Simulation summary

crystal, space group, system, functional, result
rhombohedral antimony(III) iodide, No. 148, "sheet, 2-layer slab", PET-OMat-S+D3(BJ) (machine-learned potential), energy of cleavage 0.22 J m⁻²
SrRhSn2, No. 63, -, r2SCAN meta-GGA, crystallographic density D_x 7.26 g/cm^3; cohesive energy 4.12 eV/atom; density of states at the Fermi energy 0.43 per eV per atom
KC2N3 (potassium dicyanamide), No. 13, -, the Bethe-Salpeter equation (on r2SCAN's bands), "S_1 exciton binding energy (BSE) 1.598 eV; energy of the first bright exciton relative to the lowest singlet exciton 0.000 meV; total oscillator strength f_tot of the first bright exciton 6.68 per nm³; f_osc (first bright exciton, optimal polarization) 20.0 per nm³; exciton singlet–triplet splitting 741.9 meV"
NdAsTe, No. 139, -, DFT (PBE), crystallographic density D_x 7.05 g/cm^3; formation energy ΔE_cp relative to the most competing phases 69 meV atom⁻¹; density of states at the Fermi energy 0.36 per eV per atom
YAlN2, No. 156, +1% (0001) biaxial strain, PET-OMat-S (machine-learned potential), atomic volume 14.6 Å³ per atom
alpha-magnesium dihydride, No. 136, -, GW (G0W0 from PBE), calculated smallest direct gap 6.719 eV
Na4Li2Sc4S9, No. 156, without spin polarization, r2SCAN meta-GGA, crystallographic density D_x 2.55 g/cm^3; cohesive energy 4.53 eV/atom
RbBF4 (rubidium fluoroborate), No. 137, -, "r2SCAN+U, at the ground state's structure", estimated 5d level depth (E_C − E_5d) of divalent europium 1.48 eV
TaCoCuAl, P4mm, -, MACE-MPA-0 (machine-learned potential), atomic volume 13.4 Å³ per atom
Al3RhO6, R3, -, r2SCAN+rVV10, crystallographic density D_x 5.17 g/cm^3; formation energy ΔE_cp relative to the most competing phases 44 meV atom⁻¹; cohesive energy 6.13 eV/atom
GdCu4In, No. 216, -, r2SCAN meta-GGA, total magnetic moment per atom 0.00 Bohr magnetons per atom
Sr2SnSe4, No. 227, -, r2SCAN+rVV10, crystallographic density D_x 4.56 g/cm^3; formation energy ΔE_cp relative to the most competing phases 154 meV atom⁻¹; cohesive energy 4.00 eV/atom
BaLaAgBr6, No. 174, -, "r2SCAN, of the electrons alone", refractive index anisotropy (Δn) 0.028; refr. index 2.030
LiMgAgZn, No. 216, -, r2SCAN meta-GGA, crystallographic density D_x 5.15 g/cm^3; formation energy ΔE_cp relative to the most competing phases 66 meV atom⁻¹; cohesive energy 2.05 eV/atom; density of states at the Fermi energy 0.28 per eV per atom
Cd4TeSe3, Cm, -, DFT (PBEsol), crystallographic density D_x 5.694 g/cm^3; mean nearest-neighbour distance 2.660 Å; lattice constant a 16.18 Å; cell length b 4.383 Å; c 7.570 Å; lattice parameter β (conventional cell) 117.9 deg
Ta2VTiSi4, No. 25, +2.25% [010]/[001] shear strain, SCAN, calculated bandgap 0.00 eV